CmTiO$_3$Cl (C2/m) / r2SCAN / maximum spin moment within an atomic sphere: 6.26 μ_B
TlCr(SO$_4$)$_2$ (C2/m) / r2SCAN+U / maximum spin moment within an atomic sphere: 2.43 μ_B